DFT results

C12H14AgF6N6Sb in C2/c was studied in r2SCAN+rVV10, where its Ag 4d orbital occupancy per atom equals 9.8, its mean energy of the filled silver 4d states measured from the valence band edge equals -2.82 eV, its Sb 5s orbital occupancy per atom equals 0.6, its mean energy of the filled antimony 5s states measured from the valence band edge equals -10.43 eV, its Sb 5p orbital occupancy per atom equals 0.8 and its mean energy of the filled antimony 5p states measured from the valence band edge equals -7.31 eV. Within r2SCAN, Ni2RhPd in Pmmm is found to have a Ni 3d orbital occupancy per atom of 8.7, a Ni 3d-band center vs. E_F (occupied states) of -2.15 eV, a Rh 4d orbital occupancy per atom of 8.3, a Rh 4d-band center vs. E_F (occupied states) of -2.95 eV, a Pd 4d orbital occupancy per atom of 9.3 and a Pd 4d-band center vs. E_F (occupied states) of -3.28 eV. rhombohedral VPaCd₂O₆ in R3 was studied in r2SCAN, where its V 3d orbital occupancy per atom equals 3.1, its mean energy of the filled vanadium 3d states measured from the valence band edge equals -2.39 eV, its O 2p orbital occupancy per atom equals 4.9 and its mean energy of the filled oxygen 2p states measured from the valence band edge equals -4.35 eV. Within r2SCAN+U, TiVO4 in Pm is found to have a Ti 3d orbital occupancy per atom of 1.9, a mean energy of the filled titanium 3d states measured from the valence band edge of -4.71 eV, a V 3d orbital occupancy per atom of 2.9, a mean energy of the filled vanadium 3d states measured from the valence band edge of -3.81 eV, an O 2p orbital occupancy per atom of 4.9 and a mean energy of the filled oxygen 2p states measured from the valence band edge of -3.99 eV.